## tetragonal Sn2Pt2Ca (space group P4/nmm, No. 129)
DFT-r2SCAN results
states at the Fermi level: 0.39 per eV per atom